Computed values

Formula & Symmetry & System & Functional & Remark & Result \\
\hline
cubic Mg$_{2}$OsH$_{6}$ & Fm$\bar{3}$m & conduction electrons & r2SCAN with spin–orbit coupling & - & max. power factor/τ (T = 300 K) 20 ×10¹⁰ W/(m K² s); max. power factor/τ (T = 600 K) 47 ×10¹⁰ W/(m K² s); max. power factor/τ (T = 900 K) 80 ×10¹⁰ W/(m K² s) \\
chalcopyrite CdGeP2 & I-42d & holes & HSE06 with spin–orbit coupling & - & max. power factor/τ (T = 300 K) 11 ×10¹⁰ W/(m K² s); max. power factor/τ (T = 600 K) 36 ×10¹⁰ W/(m K² s); max. power factor/τ (T = 900 K) 63 ×10¹⁰ W/(m K² s) \\
tetragonal HgAu$_{2}$F$_{8}$ & P4/mcc & conduction electrons & r2SCAN with spin–orbit coupling & - & max. power factor/τ (T = 600 K) 14 ×10¹⁰ W/(m K² s); max. power factor/τ (T = 900 K) 20 ×10¹⁰ W/(m K² s) \\
monoclinic Ba$_{2}$SnSbAs & P2$_{1}$/m & conduction electrons & r2SCAN with spin–orbit coupling & The undoped crystal's own electrons and holes change the coefficient by 10 μV/K or more up to 10¹⁸ per cm³ at 300 K, up to 10¹⁹ at 600 K and up to 10¹⁹ at 900 K, and the second set's often at heavier doping and lower temperature too. Those values hang on the gap, and on giving electrons and holes the same relaxation time. r2SCAN usually makes a gap too narrow. HSE06 gives these bands a gap of 0.28 eV & max. power factor/τ (T = 300 K) 3.2 ×10¹⁰ W/(m K² s); max. power factor/τ (T = 600 K) 11 ×10¹⁰ W/(m K² s); max. power factor/τ (T = 900 K) 20 ×10¹⁰ W/(m K² s) \\
cubic YScF$_{6}$ & Fm$\bar{3}$m & conduction electrons & r2SCAN with spin–orbit coupling & - & max. power factor/τ (T = 300 K) 34 ×10¹⁰ W/(m K² s); max. power factor/τ (T = 600 K) 50 ×10¹⁰ W/(m K² s); max. power factor/τ (T = 900 K) 48 ×10¹⁰ W/(m K² s) \\
sulphohalite (Na$_{6}$(SO$_{4}$)$_{2}$ClF) & - & holes & HSE06 with spin–orbit coupling & The holes are so heavy that they may hop rather than move in bands, which the calculation assumes & max. power factor/τ (T = 300 K) 4.9 ×10¹⁰ W/(m K² s); max. power factor/τ (T = 600 K) 7.5 ×10¹⁰ W/(m K² s); max. power factor/τ (T = 900 K) 7.6 ×10¹⁰ W/(m K² s) \\
InTaO4 & Cmmm & electrons & r2SCAN with spin–orbit coupling & - & max. power factor/τ (T = 300 K) 3.9 ×10¹⁰ W/(m K² s); max. power factor/τ (T = 600 K) 15 ×10¹⁰ W/(m K² s); max. power factor/τ (T = 900 K) 28 ×10¹⁰ W/(m K² s) \\
rhombohedral BaSrBiSbO$_{6}$ & R3 & conduction electrons & r2SCAN with spin–orbit coupling & - & max. power factor/τ (T = 300 K) 10 ×10¹⁰ W/(m K² s); max. power factor/τ (T = 600 K) 31 ×10¹⁰ W/(m K² s); max. power factor/τ (T = 900 K) 51 ×10¹⁰ W/(m K² s) \\